First-principles data

Formula, Symmetry, Theory, Remark, Result
Co2CaBP, I4mm, PET-OMat-S (machine-learned potential), -, cell volume (Z = 2) 136.5 Å³
Fe7SnN2, P4/mmm, DFT (PBE), -, unit cell volume 110.4 Å³; number of atoms in the cell 10
Y2Mn2S7, Fd-3m, DFT (PBEsol), -, unit cell volume 1695 Å³; number of formula units Z 8; volume per atom 19.26 Å³
WTeO6, P4mm, PBE+U, -, unit cell volume (Z = 1) 117.5 Å³
GaSc3N, Pm-3m, HISS+SOC, -, unit cell volume (Z = 1) 82.72 Å³
Al6PtCo, R3m, EAM (force field), doubtful: it relaxed to a cell whose proportions differ from the given one's by over 8%, volume of the unit cell (hexagonal axes) 373.3 Å³; number of formula units Z 3
SiSn, Pm-3m, PW91, -, volume of the unit cell 44.70 Å³; number of atoms in the cell 2
HgSr, Pm-3m, PBE+D3, -, volume of the unit cell 62.40 Å³; number of formula units Z 1
C24H26N4O6S2, P-1, r²SCAN+rVV10, -, cell volume 573.5 Å³; number of formula units Z 1
NiAs-type BiPt, P63/mmc, DFT (PBEsol), -, cell volume 92.19 Å³; number of atoms in the cell 4
orthorhombic BaI2, Pnma, SCAN, -, conventional cell volume 513.8 Å³; number of formula units Z 4
Cu4YMg, F-43m, HSE06 hybrid DFT, -, volume of the unit cell (24 atoms) 381.7 Å³
KCu2Cl4F, P-1, r2SCAN meta-GGA, -, unit cell volume (Z = 2) 362.7 Å³; volume per atom 22.67 Å³
Ba2TiVO6, I41/amd, r2SCAN meta-GGA, -, cell volume V 1005 Å³; number of atoms in the cell 80
YGaMoO6, P-31c, r2SCAN meta-GGA, -, unit cell volume 218.0 Å³; number of formula units Z 2; volume per atom 12.11 Å³
VSe, P-6m2, LAK, -, conventional cell volume (2 atoms) 31.72 Å³
VGe2O6, C2/c, DFT (PBEsol), -, conventional cell volume (Z = 4) 450.5 Å³
C24H18N6, P-1, vdW-DF3-opt1, -, unit cell volume (Z = 1) 449.3 Å³
Mg2ScO5B, Pm, r2SCAN meta-GGA, -, unit cell volume (18 atoms) 181.1 Å³
TlSbF6, R-3, r2SCAN meta-GGA, -, conventional cell volume (hexagonal axes) 380.6 Å³; number of formula units Z 3
MnMg4O5, I4/mmm, rigid-ion Morse (force field), -, volume of the unit cell 196.2 Å³; number of formula units Z 2
ordered Si0.75Ge0.25, P-4m2, PET-OMAD-S (machine-learned potential), -, unit cell volume (4 atoms) 82.40 Å³
Ti2LaNaO6, P4/mmm, SevenNet-l3i5 (machine-learned potential), -, cell volume 119.6 Å³; number of atoms in the cell 10
CoRu9, P-6m2, BEEF-vdW, -, cell volume V 136.6 Å³; number of formula units Z 1
V2NbC, Cmcm, r2SCAN meta-GGA, -, unit cell volume (Z = 4) 189.4 Å³
PtWSi, Amm2, SevenNet-l3i5 (machine-learned potential), doubtful: it relaxed to a cell whose proportions differ from the given one's by over 8%, unit cell volume 363.2 Å³; number of formula units Z 8
Zr2MoN, Immm, HSE06 hybrid DFT, -, conventional cell volume 132.5 Å³; number of formula units Z 2
Al3LuO6, P4/nmm, r2SCAN meta-GGA, -, volume of the unit cell (Z = 2) 239.0 Å³
AlSbO4, P3221, DFT (PBE), -, conventional cell volume (Z = 3) 294.7 Å³; volume per atom 16.37 Å³
Mo9TiHf2, Immm, r2SCAN meta-GGA, -, volume of the conventional unit cell (24 atoms) 393.1 Å³; volume per atom 16.38 Å³
Pt4BaSi4, I4/m, MACE-MPA-0 (machine-learned potential), -, unit-cell volume 340.9 Å³; number of atoms in the cell 18
AlCoNd, Pnma, DFT (PBE), -, conventional cell volume 230.2 Å³; number of atoms in the cell 12